Computed values

| formula | space group | method | result |
|---|---|---|---|
| Sr2(NO3)(OH)3 | P-62m | DFT-r2SCAN | electron mass (in the ab plane) 3.2 m_e; electron mass (along c) 2.9 m_e |
| NaF₂ | Immm, orthorhombic | DFT-r2SCAN | electron mass (along b) 1.1 m_e; electron mass (along a) 36 m_e |
| Al₂AuCuSe₄ | I-42m, tetragonal | DFT-r2SCAN | electron mass (in the ab plane) 0.12 m_e; electron mass (along c) 0.19 m_e |
| Mg3MnI8 | R-3m | r2SCAN+U+rVV10 | electron mass (in the ab plane) 0.83 m_e; electron mass (along c) 3.6 m_e |
| barium orthoborate | R-3c, rhombohedral | DFT-r2SCAN | electron mass (in the ab plane) 0.62 m_e; electron mass (along c) 0.37 m_e |
| FrPrTe2 | R-3m | r2SCAN+rVV10 | electron mass (in the ab plane) 0.42 m_e; electron mass (along c) 0.62 m_e |
| C₁₃H₁₀BrNO | P-1, triclinic | r2SCAN+rVV10 | electron mass (at 5° from [011]) 3.3 m_e; electron mass (at 4° from the normal to the bc plane) 4.4 m_e; electron mass (at 14° from b) 25 m_e |
| FeK₂P₂O₇ | P-42₁m, tetragonal | r2SCAN+U | electron mass (in the ab plane) 44 m_e |